crystal	space group	method	remark	magnetic moment [μB per formula unit]
Zr4NaSe5	P63/mmc	DFT-r2SCAN	-	0.5
AlSrH4Cl	P3m1	DFT-r2SCAN	-	0.00
VCs2F5	Cmcm	PBE+U	another spin order may be lower	2.0
inverse Heusler CoMn2Si	-	r²SCAN-L	doubtful	3.0
CoMnOS	Cm	PBE+U	-	0.00
Ti2SiN	P63/mmc	DFT-r2SCAN	-	0.00
Cu2Te3	C2/m	vdW-DF-cx	-	0.00
Co2MnB2O6	Pnnm	DFT-r2SCAN	another spin order may be lower	1.00